{"compound": "C₇H₅Cl₂O₂Re", "space_group": "P2₁/m", "method": "r²SCAN+rVV10", "unit cell volume (Z = 2) [Å³]": 425.7}
{"compound": "NiMnS3", "space_group": "R-3", "method": "DFT (r2SCAN)", "volume of the unit cell (hexagonal axes) [Å³]": 474.0, "number of atoms in the cell": 30, "volume per atom [Å³]": 15.80}
{"compound": "LaNi2B2N", "space_group": "I4/mmm", "method": "DFT (r2SCAN)", "volume of the unit cell (Z = 2) [Å³]": 136.0}
{"compound": "ScHf2N2S2", "space_group": "R-3m", "method": "DFT (r2SCAN)", "unit cell volume (hexagonal axes, Z = 3) [Å³]": 323.8}
{"compound": "V₂SiO₄", "space_group": "Fd3̄m", "method": "r²SCAN+U", "conventional cell volume [Å³]": 559.4, "number of formula units Z": 8}
{"compound": "AlNi", "space_group": "R3̄m", "method": "CHGNet 0.3.0 (machine-learned potential)", "unit cell volume (hexagonal axes, Z = 3) [Å³]": 75.11}
{"compound": "HfTiN₂S", "space_group": "I4mm", "method": "SCAN", "volume of the conventional unit cell [Å³]": 181.2, "number of atoms in the cell": 10, "volume per atom [Å³]": 18.12}
{"compound": "ScAlN₂", "space_group": "R3m", "method": "PET-OMat-S (machine-learned potential)", "volume of the conventional unit cell (hexagonal axes) [Å³]": 151.9, "number of atoms in the cell": 12}
{"compound": "LaPdSb", "space_group": "P63mc", "method": "DFT (r2SCAN)", "cell volume [Å³]": 153.1, "number of formula units Z": 2, "volume per atom [Å³]": 25.52}
{"compound": "Na2V2OS2", "space_group": "I4/mmm", "method": "r²SCAN+rVV10", "unit cell volume [Å³]": 225.0, "number of formula units Z": 2, "volume per atom [Å³]": 16.07}
{"compound": "zinc-blende SiGe", "space_group": "F-43m", "method": "DFT (PBEsol)", "cell volume [Å³]": 171.6, "number of formula units Z": 4}
{"compound": "MnPdGe2", "space_group": "P21/m", "method": "DFT (r2SCAN)", "conventional cell volume (8 atoms) [Å³]": 125.5}
{"compound": "TiCrN", "space_group": "Cmmm", "method": "DFT (PBE)", "unit cell volume [Å³]": 132.4, "number of formula units Z": 4, "volume per atom [Å³]": 11.03}
{"compound": "Fe₃CoPdNi", "space_group": "P3m1", "method": "DFT (r2SCAN)", "cell volume V (Z = 1) [Å³]": 72.66, "volume per atom [Å³]": 12.11}
{"compound": "Co₂CuAl₃", "space_group": "P4/mmm", "method": "DFT (PBEsol)", "unit cell volume (Z = 1) [Å³]": 70.69, "volume per atom [Å³]": 11.78}
{"compound": "La₆NSe₃S₂", "space_group": "C2/m", "method": "PET-OMAD-S (machine-learned potential)", "cell volume (Z = 2) [Å³]": 597.0}
{"compound": "CuGaC₄N₄", "space_group": "P4̄3m", "method": "r²SCAN+D3(BJ)-ATM", "conventional cell volume [Å³]": 194.8, "number of atoms in the cell": 10, "volume per atom [Å³]": 19.48}
{"compound": "ZrSiTe4", "space_group": "Cmc21", "method": "r²SCAN+rVV10", "unit cell volume (24 atoms) [Å³]": 703.2}
{"compound": "GaAl₅Sb₄As₂", "space_group": "P4̄m2", "method": "r²SCAN+rVV10", "unit cell volume [Å³]": 321.4, "number of formula units Z": 1, "volume per atom [Å³]": 26.78}
{"compound": "TaS₂ (tantalum disulphide)", "space_group": "Cmcm", "method": "rev-vdW-DF2", "cell volume V [Å³]": 228.8, "number of atoms in the cell": 12, "volume per atom [Å³]": 19.06}
{"compound": "GdH₃ (gadolinium(III) hydride)", "space_group": "P6₃/mmc", "method": "mBEEF", "unit cell volume [Å³]": 81.04, "number of atoms in the cell": 8}
{"compound": "MgZr₃As", "space_group": "Pm3̄m", "method": "MS-PBEl", "unit-cell volume (5 atoms) [Å³]": 127.0}
{"compound": "Sc₂RuIn", "space_group": "P4/mmm", "method": "DFT (r2SCAN)", "unit cell volume [Å³]": 77.32, "number of atoms in the cell": 4}
{"compound": "SrMg₂Ag₄Al", "space_group": "R3̄m", "method": "DFT (r2SCAN)", "volume of the unit cell (hexagonal axes, 24 atoms) [Å³]": 516.7}
{"compound": "CaZn₄Se₄Te", "space_group": "Imm2", "method": "DFT-LDA", "conventional cell volume (20 atoms) [Å³]": 506.3, "volume per atom [Å³]": 25.32}
{"compound": "CoCuPd₈", "space_group": "Cmmm", "method": "GAM", "unit cell volume [Å³]": 306.1, "number of formula units Z": 2}
{"compound": "CoSi₂Bi", "space_group": "Pmmn", "method": "r²SCAN+rVV10", "unit cell volume (8 atoms) [Å³]": 147.3}
{"compound": "WMoO₆", "space_group": "Pmma", "method": "DFT (PBE)", "unit cell volume [Å³]": 231.1, "number of formula units Z": 2}
{"compound": "Pt4NiAlCo4", "space_group": "Cmmm", "method": "r²SCAN+rVV10", "volume of the unit cell (20 atoms) [Å³]": 258.8}
{"compound": "BiSbSTe₂", "space_group": "R3m", "method": "PBE+D3(BJ)", "cell volume (hexagonal axes, Z = 3) [Å³]": 442.1}
{"compound": "Nb₃InBi", "space_group": "P4/nmm", "method": "r²SCAN+rVV10", "cell volume V [Å³]": 642.3, "number of formula units Z": 6}
{"compound": "BaPd(IO₃)₄", "space_group": "P1", "method": "DFT (PBEsol)", "volume of the conventional unit cell [Å³]": 290.5, "number of formula units Z": 1}